r2SCAN+rVV10 predicts that I-43m Li3NbO4(110) on Fd-3m Mg2GeO4(110) has a work of separation of 1.11 J/m^2, a smallest cross-interface atomic separation of 1.80 Å and an interface dipole Δ of -0.48 eV. r2SCAN+rVV10 with HSE06 band edges gives a vertical PdSe2/HfSe2 heterostructure of monolayers (remark: this method failed a lab check: barrier for holes) a valence band offset (HfSe2 relative to PdSe2) of 0.109 eV. r2SCAN+rVV10 predicts that monoclinic lead aluminum chloride PbAl2Cl8 (#15) has a hole eff. mass (b direction) of 3.4 mₑ, a hole eff. mass (13° from c) of 5.8 mₑ and a mh* (13° from a*) of 13 mₑ. r2SCAN+rVV10 gives InGaAs2(100) [P-4m2] [zincblende (110)]/Ba2NF(10-14) [R-3m] a work of separation of 0.843 J/m^2, a smallest cross-interface atomic separation of 2.17 Å and an interface dipole Δ of 2.53 eV. r2SCAN+rVV10 gives TiSi(210) [Pnma]/Ta2Se(001) [P4/nmm] a work of separation of 0.71 J/m^2, a smallest cross-interface atomic separation of 2.79 Å and a CPD of 0.71 eV. r2SCAN predicts that hexagonal vanadium germanide VGe2 (#180) has a V phonon band center of 229 cm-1 and a Ge phonon band center of 176 cm-1. r2SCAN predicts that monoclinic calcium uranium oxide Ca3UO6 (#14) has a phonon contribution to the Helmholtz free energy (T = 50 K) of 56 meV atom⁻¹, a phonon contribution to the Helmholtz free energy (T = 100 K) of 54 meV atom⁻¹, a phonon contribution to the Helmholtz free energy (T = 200 K) of 43 meV atom⁻¹, a phonon contribution to the Helmholtz free energy (T = 298 K) of 24 meV atom⁻¹, a phonon contribution to the Helmholtz free energy (T = 600 K) of -73 meV atom⁻¹ and a phonon contribution to the Helmholtz free energy (T = 1000 K) of -258 meV atom⁻¹. r2SCAN+SOC gives orthorhombic hafnium nickel silicide HfNiSi (#62) (remark: The undoped crystal's own electrons and holes change the coefficient by 10 μV/K or more up to 10²⁰ per cm³ at 300 K, up to 10²¹ at 600 K and up to 10²¹ at 900 K, and the second set's often at heavier doping and lower temperature too. Those values, of which some even have their sign reversed, hang on the overlap, and on giving electrons and holes the same relaxation time. HSE06 gives these bands no gap) an intrinsic Seebeck coefficient at 300 K of -44 μV/K, an intrinsic Seebeck coefficient at 600 K of -48 μV/K and an intrinsic Seebeck coefficient at 900 K of -52 μV/K.